First-principles data

Sr3Rh2O6 (R-3c, rhombohedral), temperature: 300 K by r2SCAN => median mean free path Λ of thermal energy carriers 23 nm, thermal-conductivity-weighted median phonon group velocity 3.1 km/s, median heat-carrier lifetime 7.2 ps
Mn2GeSe4 (I-42m, tetragonal), temperature: 300 K by r²SCAN+rVV10 => median mean free path Λ of thermal energy carriers 49 nm, thermal-conductivity-weighted median phonon group velocity 1.7 km/s, median heat-carrier lifetime 24 ps
8H-SiC (P63mc), at 600 K by r2SCAN => median mean free path Λ of thermal energy carriers 110 nm, thermal-conductivity-weighted median phonon group velocity 6.8 km/s, median heat-carrier lifetime 18 ps
MgGaRhO4 (P4_122, tetragonal), temperature: 300 K by r2SCAN => median mean free path Λ of thermal energy carriers 220 nm, thermal-conductivity-weighted median phonon group velocity 3.9 km/s, median heat-carrier lifetime 47 ps